| Compound | Space group | Theory | Result |
|---|---|---|---|
| Ni₂C | I4/mcm | PBEsol+DMFT | electronic heat capacity coefficient γ 2.160 mJ/(mol K²) |
| TaVIn | Imma | PBEsol+DMFT | electronic heat capacity coefficient γ 7.533 mJ/(mol K²) |
| Ba8Pd2Pt3 | C2/m | r²SCAN | energy above hull 42 meV/atom; cohesive energy 3.84 eV/atom; states at Fermi level 0.40 per eV per atom; unenhanced Sommerfeld coefficient 12.2 mJ/(mol K²); density 5.96 g/cm³; formation energy with spin-orbit coupling -0.602 eV/atom |
| Pd₃Ag₂Ga | Cmmm | r²SCAN | energy above hull 25 meV/atom; cohesive energy 3.82 eV/atom; states at Fermi level 0.26 per eV per atom; unenhanced Sommerfeld coefficient 3.60 mJ/(mol K²); density 10.8 g/cm³ |